Calculated properties

formula, space group, system, method, remark, result
Sc6Sn2O, Fm-3m, -, SevenNet-0 (machine-learned potential), -, longitudinal sound speed in the polycrystalline material 4.459 km/s; S-wave velocity of the polycrystalline material 1.622 km/s; Debye temperature from elastic wave velocities 201.6 K
LiClO4·H2O, C2/c, -, r2SCAN shifted to the HSE06 gap, -, long-wavelength refractive index 1.56; high-frequency relative permittivity 2.44; index of refraction at 589 nm 1.57; Δn(λ → ∞) 0.028; optical anisotropy Δn (589 nm) 0.029; Abbe number 80
BaCuAs, P63/mmc, -, DFT (r2SCAN), -, modulus of elasticity in shear 37 GPa; Young's modulus E 92 GPa
B3N2P, I-4m2, -, DFT-PBEsol, -, lowest zone-center optical phonon frequency (negative if imaginary) 348.7 cm⁻¹; average electronic part of the relative permittivity 8.068; directionally averaged lattice thermal conductivity κ_L at room temperature 198.7 W/(m·K); in-plane (⊥ c) lattice thermal conductivity at room temperature 222.8 W/(m·K); average lattice thermal conductivity of the isotopically pure crystal at room temperature 218.6 W/(m·K); isotropically averaged refractive index n(λ → ∞) 2.840
Hf2ZrIn9, Fmmm, -, DFT-PBEsol, -, volume per atom 22 Å^3/atom
Y2BiO2, I4/mmm, -, r2SCAN+SOC, -, density of states within about 0.2 eV of the Fermi energy 0.126 states/eV per atom
Y2Ag2Al, Immm, -, DFT (r2SCAN), -, EFG tensor eigenvalue V_zz for Y -1.05 ×10²¹ V/m²; electric field gradient asymmetry η at the yttrium nucleus 0.25; EFG tensor eigenvalue V_zz for Ag 9.34 ×10²¹ V/m²; electric field gradient asymmetry η at the silver nucleus 0.36; EFG tensor eigenvalue V_zz for Al 0.89 ×10²¹ V/m²; electric field gradient asymmetry η at the aluminum nucleus 0.05
hexagonal GaTe, P63/mmc, "Cl substituting for Ga, 1 in 16", r2SCAN+D3(BJ), -, density of states within about 0.4 eV of the Fermi energy 0.192 states/eV per atom
amorphous Si59Ca18P17Al6 oxide, -, -, r2SCAN+rVV10, a learned potential made the glass, minimum thermal conductivity at room temperature (Cahill-Pohl model) 0.97 W/(m·K); Cahill minimum lattice thermal conductivity κ_min at high temperature 1.1 W/(m·K); longitudinal wave velocity 5.30 km/s; transverse speed of sound 3.07 km/s
C11H13BrN2O, P21, -, hybrid DFT (HSE06), -, calculated minimum direct band gap 4.99 eV; calculated band gap including spin-orbit coupling 4.92 eV
Y4Sb3Bi, Pm-3m, -, hybrid DFT (HSE06), -, calculated E_gap (HOMO-LUMO) 0.000 eV
V2Ru5SiB2, P4/mbm, -, DFT (r2SCAN), -, E_form -0.5 eV per atom
SrAlB3O6F2, P21/c, -, DFT (r2SCAN), -, E_form -3.1 eV per atom
MgV2Se4, P-3m1, -, r2SCAN+rVV10, -, crystal density 5.06 g cm⁻³; decomposition energy ΔE_d (compound minus competing phases) 114 meV atom⁻¹; cohesion energy 4.24 eV per atom
NaBaY(BO3)2, R-3, -, DFT (r2SCAN), -, electron occupation of the 5p subshell per barium atom 5.9; centroid of the occupied Ba 5p PDOS (E_VBM = 0) -10.69 eV; electron occupation of the 4d subshell per yttrium atom 1.2; centroid of the occupied Y 4d PDOS (E_VBM = 0) -3.18 eV; electron occupation of the 2p subshell per boron atom 1.1; centroid of the occupied B 2p PDOS (E_VBM = 0) -4.09 eV
KNaTe, Pnma, -, hybrid DFT (HSE06), -, E_form -1.1 eV per atom